DFT results

- wurtzite GaN (P63mc), La on Ga's site: r2SCAN with HSE06 band edges unpaired electrons (charge +1) 1, unpaired electrons (charge 0) 0.00
- trigonal FrCm(SeO4)2 (P-3): hybrid DFT (HSE06) theoretical band gap 5.5 eV
- ordered GeSe0.5Te0.5, two-dimensional crystal, uniaxial ε = +3% along the shortest lattice translation: DFT (PBEsol) theoretical smallest direct gap 0.786 eV
- cubic GeTe(110)/tetragonal BaTe2(101) heterojunction: r2SCAN+rVV10 with HSE06 band edges valence offset (film less substrate) 0.25 eV, conduction offset (film less substrate) -0.55 eV